First-principles data

rhombohedral SrNiAl4Si2 in R-3m, No. 166, (10-17) facet, no spin by r2SCAN -> surface formation energy 1.10 J/m^2